Calculated properties

When Ni<sub>3</sub>TeO<sub>6</sub> (No. 146) is calculated with r2SCAN+U, the percentage lattice strain Δa/a at 1% volume dilatation is 0.30 and the percent expansion of the c axis for 1% volume expansion is 0.40.
When TmCuSn (No. 194) is calculated with r²SCAN, the percentage lattice strain Δa/a at 1% volume dilatation is 0.18 and the percent expansion of the c axis for 1% volume expansion is 0.63.
When Mg<sub>2</sub>MoO<sub>4</sub> (No. 91) is calculated with r2SCAN+U, the percentage lattice strain Δa/a at 1% volume dilatation is 0.32 and the percent expansion of the c axis for 1% volume expansion is 0.37.
When SrCaSn (No. 62) is calculated with r²SCAN, the percentage lattice strain Δa/a at 1% volume dilatation is 0.41, the percentage b-axis strain at 1% volumetric strain is 0.24 and the percent expansion of the c axis for 1% volume expansion is 0.35.
When Ti<sub>3</sub>SiC<sub>2</sub> MAX phase is calculated with r²SCAN, the percentage lattice strain Δa/a at 1% volume dilatation is 0.34 and the percent expansion of the c axis for 1% volume expansion is 0.33.
We ran r2SCAN+rVV10 on Sn3WO6 (C2/c) and found that its percentage lattice strain Δa/a at 1% volume dilatation is 0.50, its percentage b-axis strain at 1% volumetric strain is 0.11 and its percent expansion of the c axis for 1% volume expansion is 0.36.
When BaMo(PO<sub>4</sub>)<sub>2</sub> (No. 2) is calculated with r2SCAN+U, the percentage lattice strain Δa/a at 1% volume dilatation is 0.42, the percentage b-axis strain at 1% volumetric strain is 0.46 and the percent expansion of the c axis for 1% volume expansion is 0.35.
We ran r²SCAN on barytocalcite BaCa(CO<sub>3</sub>)<sub>2</sub> and found that its percentage lattice strain Δa/a at 1% volume dilatation is 0.27, its percentage b-axis strain at 1% volumetric strain is 0.13 and its percent expansion of the c axis for 1% volume expansion is 0.53.
We ran r2SCAN+rVV10 on As<sub>2</sub>Se<sub>3</sub> (No. 12) and found that its percentage lattice strain Δa/a at 1% volume dilatation is 0.54, its percentage b-axis strain at 1% volumetric strain is 0.06 and its percent expansion of the c axis for 1% volume expansion is 0.38.
We ran r²SCAN on IrAl<sub>3</sub> (No. 194) and found that its percentage lattice strain Δa/a at 1% volume dilatation is 0.32 and its percent expansion of the c axis for 1% volume expansion is 0.37.
We ran r²SCAN on BeGeN<sub>2</sub> (No. 33) and found that its percentage lattice strain Δa/a at 1% volume dilatation is 0.32, its percentage b-axis strain at 1% volumetric strain is 0.35 and its percent expansion of the c axis for 1% volume expansion is 0.33.
When Ag<sub>2</sub>GaBS<sub>4</sub> (No. 82) is calculated with r²SCAN, the percentage lattice strain Δa/a at 1% volume dilatation is 0.27 and the percent expansion of the c axis for 1% volume expansion is 0.46.